Calculated properties

BaRhPdAl5 (Imm2) was studied in DFT-r2SCAN, where its bulk elastic modulus equals 66 GPa.